Computed values

Task: estimate the rVV10 result for Sb2O2Se (P21/m).
Answer: volume of the conventional unit cell 229.1 Å³ and number of atoms in the cell 10

Task: estimate the r²SCAN+U result for t-LiFeO2 (Pna21).
Answer: volume of the conventional unit cell (16 atoms) 176.6 Å³

Task: estimate the HSE12s result for MoCrN (P4/nmm).
Answer: volume of the conventional unit cell (Z = 2) 61.34 Å³ and volume per atom 10.22 Å³

Q: What does DFT-PBEsol give for Cr2Pd2C (R-3m)?
A: The volume of the conventional unit cell (hexagonal axes) is 172.5 Å³ and the number of formula units Z is 3.

Q: What does DFT-PBEsol give for B6Sb (R-3m)?
A: The volume of the conventional unit cell (hexagonal axes) is 430.0 Å³, the number of formula units Z is 6 and the volume per atom is 10.24 Å³.

Task: estimate the DFT-r2SCAN result for NaHgF4 (C2/m).
Answer: volume of the conventional unit cell 169.0 Å³ and number of atoms in the cell 12

Q: What does DFT-r2SCAN give for HfW (R-3m)?
A: The volume of the conventional unit cell (hexagonal axes) is 111.9 Å³ and the number of formula units Z is 3.

Task: estimate the DFT-PBEsol result for ZrSi2C3 (I-4m2).
Answer: volume of the conventional unit cell (Z = 2) 146.0 Å³

Task: estimate the MS0 result for TaNbPd2 (P4/mmm).
Answer: volume of the conventional unit cell 63.09 Å³ and number of formula units Z 1

Task: estimate the DFT-PBE result for Th3N4 (R-3m).
Answer: volume of the conventional unit cell (hexagonal axes, Z = 3) 358.1 Å³ and volume per atom 17.05 Å³

Q: What does rev-vdW-DF2 give for PdSeBr (C2/m)?
A: The volume of the conventional unit cell is 289.7 Å³ and the number of formula units Z is 4.

Q: What does DFT-r2SCAN give for YPdRuO5 (Pnnm)?
A: The volume of the conventional unit cell is 384.0 Å³ and the number of atoms in the cell is 32.

Q: What does PET-OMat-S (machine-learned potential) give for CaMn2Te3 (P-3m1) (remark: not the ground state)?
A: The volume of the conventional unit cell is 163.6 Å³, the number of formula units Z is 1 and the volume per atom is 27.26 Å³.

Q: What does PET-OMAD-S (machine-learned potential) give for SrPtZnGa (R3m)?
A: The volume of the conventional unit cell (hexagonal axes, Z = 3) is 266.1 Å³.

Q: What does DFT-r2SCAN give for Lu3BiO6 (R-3)?
A: The volume of the conventional unit cell (hexagonal axes, Z = 6) is 885.0 Å³ and the volume per atom is 14.75 Å³.

Task: estimate the DFT-r2SCAN result for TaAl2 (Cmmm).
Answer: volume of the conventional unit cell (Z = 4) 190.9 Å³ and volume per atom 15.91 Å³